## tetragonal Rb₂CuF₆ (I4/mmm)
r2SCAN results
electron density of states mass: 5.8 m_e
effective density of conduction states at 300 K: 3.5e+20 per cm³
distance to the next conduction band of its spin: 0.52 eV
hole density of states mass: 28 m_e
effective density of valence states at 300 K: 3.7e+21 per cm³
distance to the next valence band of its spin: 0.72 eV

## monoclinic KSrInAs₂ (C2/m)
r2SCAN+rVV10 results
electron density of states mass: 0.14 m_e
effective density of conduction states at 300 K: 1.3e+18 per cm³
distance to the next conduction band: 0.47 eV
hole mass: 0.58 m_e
hole density of states mass: 2.2 m_e
effective density of valence states at 300 K: 8e+19 per cm³

## tetragonal NaCa₂EuF₈ (I4/mmm)
r2SCAN results
electron density of states mass: 16 m_e
effective density of conduction states at 300 K: 1.6e+21 per cm³
distance to the conduction bottom of the other spin: 3.80 eV
hole density of states mass: 37 m_e
effective density of valence states at 300 K: 5.5e+21 per cm³
distance to the next valence band of its spin: 0.00 eV

## triclinic C₁₀H₁₃NO₄ (P-1)
r2SCAN+rVV10 results
electron density of states mass: 2.4 m_e
effective density of conduction states at 300 K: 9.5e+19 per cm³
distance to the next conduction band: 0.08 eV
hole mass: 18 m_e
hole density of states mass: 12 m_e
effective density of valence states at 300 K: 9.9e+20 per cm³

## monoclinic MgSc₂V₂O₈ (C2)
r2SCAN+U results
electron density of states mass: 7.1 m_e
effective density of conduction states at 300 K: 4.8e+20 per cm³
distance to the next conduction band of its spin: 0.02 eV
distance to the conduction bottom of the other spin: 0.75 eV
hole mass: 6.0 m_e
hole density of states mass: 5.1 m_e

## monoclinic SmDyEr₂N₄ (P2/m)
r2SCAN results
electron density of states mass: 0.45 m_e
effective density of conduction states at 300 K: 7.5e+18 per cm³
distance to the next conduction band: 0.02 eV
hole mass: 0.48 m_e
hole density of states mass: 0.97 m_e
effective density of valence states at 300 K: 2.4e+19 per cm³

## tetragonal Cs₂OsCl₅F (I4mm)
r2SCAN+rVV10 results
electron density of states mass: 21 m_e
effective density of conduction states at 300 K: 2.5e+21 per cm³
distance to the next conduction band of its spin: 0.00 eV
hole mass: 3.1 m_e
hole density of states mass: 4.0 m_e
effective density of valence states at 300 K: 2e+20 per cm³

## monoclinic C₁₆H₁₃BrOS (Cc)
r2SCAN+rVV10 results
electron density of states mass: 4.1 m_e
effective density of conduction states at 300 K: 2.1e+20 per cm³
distance to the next conduction band: 0.32 eV
hole mass: 6.0 m_e
hole density of states mass: 5.2 m_e
effective density of valence states at 300 K: 3e+20 per cm³

## monoclinic Na₂Mn(SO₄)₂ (C2/c)
r2SCAN+U results
electron density of states mass: 0.57 m_e
effective density of conduction states at 300 K: 1.1e+19 per cm³
distance to the next conduction band of its spin: 0.36 eV
hole mass: 9.4 m_e
hole density of states mass: 12 m_e
effective density of valence states at 300 K: 1.1e+21 per cm³

## C7H7BrO (P21)
r2SCAN+rVV10 results
electron density of states mass: 1.7 m_e
effective density of conduction states at 300 K: 5.6e+19 per cm³
distance to the next conduction band: 0.12 eV
hole mass: 2.9 m_e
hole density of states mass: 7.1 m_e
effective density of valence states at 300 K: 4.7e+20 per cm³

## triclinic C₂₂H₁₈O₈ (P-1)
r2SCAN+rVV10 results
electron density of states mass: 5.4 m_e
effective density of conduction states at 300 K: 3.1e+20 per cm³
distance to the next conduction band: 0.45 eV
hole mass: 3.9 m_e
hole density of states mass: 4.4 m_e
effective density of valence states at 300 K: 2.3e+20 per cm³

## triclinic Mn₅Sb(PO₄)₆ (P1)
r2SCAN+U results
electron density of states mass: 4.1 m_e
effective density of conduction states at 300 K: 2.1e+20 per cm³
distance to the next conduction band of its spin: 0.47 eV
distance to the conduction bottom of the other spin: 0.03 eV
hole mass: 3.0 m_e
hole density of states mass: 2.0 m_e

## monoclinic K₃Dy₂TmO₆ (C2/m)
r2SCAN results
electron density of states mass: 1.5 m_e
effective density of conduction states at 300 K: 4.5e+19 per cm³
distance to the next conduction band: 0.76 eV

## triclinic Eu₂(C₂O₄)(HPO₃)₂·4H₂O (P-1)
r2SCAN results
electron density of states mass: 9.7 m_e
effective density of conduction states at 300 K: 7.6e+20 per cm³
distance to the next conduction band of its spin: 0.00 eV
distance to the conduction bottom of the other spin: 3.60 eV
hole mass: 7.8 m_e
hole density of states mass: 5.8 m_e

## monoclinic NbI₃ (niobium(III) iodide) (C2/m)
r2SCAN+rVV10 results
electron density of states mass: 10 m_e
effective density of conduction states at 300 K: 8.3e+20 per cm³
distance to the next conduction band of its spin: 0.00 eV
hole mass: 0.84 m_e
hole density of states mass: 2.8 m_e
effective density of valence states at 300 K: 1.1e+20 per cm³

## tetragonal Cs₂ReBr₂Cl₄ (I4/mmm)
r2SCAN+rVV10 results
electron density of states mass: 5.7 m_e
effective density of conduction states at 300 K: 3.4e+20 per cm³
distance to the next conduction band of its spin: 0.00 eV
hole mass: 4.8 m_e
hole density of states mass: 5.7 m_e
effective density of valence states at 300 K: 3.4e+20 per cm³